Computed values

formula & symmetry & system & theory & remark & result & experiment \\
\hline
intermetallic CaLa2Cu & P4mm & - & DFT (r2SCAN) & - & L* 85; a* value -1; b* 7; CIELAB chroma C* 7 & - \\
indium telluride In3Te2 & R-3m & pressure: 2 GPa & TASK & - & DOS near EF (about ±0.2 eV) 0.271 states/eV per atom & - \\
SiO2 & Ibam & -2.4% biaxial strain in the (010) plane & DFT (r2SCAN) & - & lowest zone-centre optic mode frequency (negative when imaginary) -72.21 1/cm; one-third of the trace of the high-frequency dielectric tensor 2.391; direction-averaged n(0) 1.546 & unstrained SiO2 (amorphous): electronic permittivity 2.1, refractive index 1.46 (glass) \\
lanthanum aluminum oxide La3AlO6 & Cmc2_1 & - & r2SCAN+rVV10 & - & calculated band gap 4.68 eV & - \\
Hf2Al3Ge2 & C2/m & - & DFT (r2SCAN) & - & unscreened plasma energy of the conduction electrons 3.60 eV; minimum unscreened plasma energy over polarizations 2.90 eV; lowest plasmon frequency 17.72 eV; solar absorptance of an opaque sample 42 %; daylight transmittance of a 10 nm film 16 %; hyperbolic bandwidth 0.00 eV & - \\
KPrP4O12 & P2_1 & - & DFT (r2SCAN) & - & electron Fröhlich coupling constant 3.04; polaronic binding energy of a conduction electron 180 meV; e⁻ polaron eff. mass 1.1 m_e; Frohlich coupling strength for holes 9.50; average LO phonon energy 57 meV & - \\
Ruddlesden-Popper K3Zn2F7 & - & - & DFT (r2SCAN) & - & ΔEf -2.86 eV per atom & - \\
Ni5SbGe2S8 & P1 & close pair & DFT (PBEsol) & doubtful: the cells may differ in a second way, such as a distortion that only some of them made, so their differences needn't come from the stated change & energy of the pair relative to the two isolated defects -0.917 eV & - \\
palladium platinum telluride PdPt4Te8 & R-3m & - & hybrid DFT (HSE06) & - & calculated band gap 0.00 eV & - \\
intermetallic CaYNi2Al4 & Amm2 & - & DFT (r2SCAN) & - & reflection dip wavelength λ_dip 580 nm; reflectance at the dip minimum 49 % & - \\
La10Si8O3 & P6/mmm & XPS O 1s signal, reference: IrO2, in space group 136 & DFT (r2SCAN) & - & core-electron binding energy (CEBE) measured from the Fermi level 530.23 eV; core-level shift 0.23 eV; initial-state shift -0.22 eV; final-state contribution to the core-level shift 0.45 eV & - \\
potassium barium palladium hydride KBaPdH3 & P6_3/mmc & - & r2SCAN shifted to the HSE06 gap & - & calculated energy difference ΔE (absorption onset minus band gap) 0.59 eV; absorption threshold for vertical transitions at α = 10 μm⁻¹ 3.07 eV; direct absorption coefficient at 589 nm 0.00 per μm; limiting efficiency of a 0.5-micrometre-thick solar cell based on the direct absorption spectrum 5.0 % & - \\
Lu4CO3 & Cmmm & - & vdW-DF-cx & - & DOS near EF (about ±0.2 eV) 0.259 states/eV per atom & - \\
strontium magnesium lead telluride SrMg2PbTe4 & P2/m & - & DFT (PBEsol) & - & ρ 5.876 g/cm^3; nearest-neighbor distance averaged over all atoms 3.040 Å; unit cell dimension a 7.580 Å; cell parameter along the b axis 4.394 Å; unit cell dimension c 7.674 Å; β (conventional cell) 109.3 ° & - \\
ordered Ir3Si0.5Ge0.5 & I-42m & - & hybrid DFT (HSE06) & - & lowest zone-centre optic mode frequency (negative when imaginary) 68.78 1/cm & - \\
KNdSiSe4 & P21 & - & r2SCAN+rVV10 & 4f levels left out & hull distance 0.0 meV/atom; ρ 4.43 g/cm^3 & - \\